Calculated properties

| Crystal | Space group | Case | Method | Surface ionization potential (IP) [eV] |
|---|---|---|---|---|
| (110)-oriented LiZn2Be2AlS6 surface | Pna2_1, #33 | - | DFT-r2SCAN | 6.4 |
| (01-12)-oriented NaF3 surface | R-3m, #166 | - | DFT-r2SCAN | 8.9 |
| (010)-oriented C12H12BIN8Pb surface | P-1, #2 | top layer I, then N, from the bulk band edges | DFT-HSE06 | 6.4 |
| ScSiSe3 | R-3, #148 | freestanding sheet, 4L | DFT-r2SCAN | 6.4 |
| (100)-oriented Pb2Cd2SnSe5 surface | R-3m, #166 | t_film = 10.7 Å | HSEsol | 4.6 |
| BaSrCdAs2 | Cmc21 | (100) surface, 9.0 Å film | HSEsol | 3.9 |
| (10-10)-oriented AlGeO3 surface | P-31m, #162 | t_film = 12.6 Å | WC | 6.6 |
| CaMn(CO3)2 | R-3 | (01-12) surface, ending in half a plane of O over half a plane of C2O2, half a plane of O and CaMn, from the bulk band edges | r2SCAN+U | 6.6 |
| CsSbF4 | Pbam | (110) surface, ending in Cs over F, from the bulk band edges | DFT-r2SCAN | 6.0 |
| (11-20)-oriented MgSi10C10 surface | R3m, #160 | - | DFT-r2SCAN | 5.1 |